{"compound": "monoclinic Ra2P7I", "space_group": "P21/m", "method": "r2SCAN+rVV10", "Bader volume averaged over Ra sites [Å^3]": 31.4, "Bader volume averaged over P sites [Å^3]": 24.7, "Bader volume averaged over I sites [Å^3]": 44.2}
{"compound": "monoclinic LaCuAl intermetallic", "space_group": "P21/c", "method": "r2SCAN", "plasma energy [eV]": 2.60, "Fermi velocity vF (rms) [×10⁵ m/s]": 2.75, "product of electrical resistivity ρ and carrier mean free path λ [×10⁻¹⁶ Ω m²]": 22.0, "minimum unscreened plasma frequency [eV]": 2.37, "plasma frequency along the direction where it is highest [eV]": 2.98, "product of bulk resistivity and mean free path (ρ0λ) along the optimal axis [×10⁻¹⁶ Ω m²]": 17.6}
{"compound": "Ti3Pd5", "space_group": "P4/mmm", "system": "(100) surface, ending in half a plane of Ti2Pd2 over TiPd3", "method": "r2SCAN", "surface energy σ [J m⁻²]": 2.24}
{"compound": "tetragonal MgTaAu2 intermetallic", "space_group": "I4/mmm", "method": "r2SCAN+SOC", "volume [Å³/atom]": 17.4}
{"compound": "triclinic CdGe2O5", "space_group": "P-1", "method": "HSE06", "calculated bandgap energy [eV]": 3.61}
{"compound": "TiP", "space_group": "P63/mmc", "system": "(10-10) surface", "method": "r2SCAN", "electron work function [eV]": 4.42}
{"compound": "BaBe2(AsO4)2", "space_group": "P-3m1", "method": "HSE06", "calculated minimum direct band gap [eV]": 5.96, "calculated Eg^SOC [eV]": 5.96}
{"compound": "rhombohedral zirconium niobium carbide (ZrNbC2)", "space_group": "R-3m", "method": "r2SCAN", "volume [Å³/atom]": 12.1}
{"compound": "NaBH4", "space_group": "P42/nmc", "method": "vdW-DF3-opt2", "volume [Å³/atom]": 8.8}
{"compound": "rhombohedral lithium calcium indium chloride (LiCa2InCl6)", "space_group": "R3", "method": "r2SCAN+rVV10", "formation energy relative to the convex hull [meV per atom]": 57, "cohesive energy (E_coh) [eV atom⁻¹]": 3.91, "ρ_calc [g/cm3]": 2.60}
{"compound": "cubic V2MoRe intermetallic", "space_group": "F-43m", "system": "on the lattice of V2MoCr", "method": "r2SCAN", "remark": "without LO-TO splitting", "ω_max(Γ) [1/cm]": 337}
{"compound": "rhombohedral TaIrRhAl intermetallic", "space_group": "R3m", "method": "HISS", "calculated bandgap energy [eV]": 0.00}